First-principles data

compound & symmetry & system & method & frequency below which phonons contribute 50% of κL [cm⁻¹] & frequency below which phonons contribute 90% of κL [cm⁻¹] \\
\hline
SrLaAl3O7 & Cmm2 & at 300 K & r2SCAN meta-GGA & 54 & 348 \\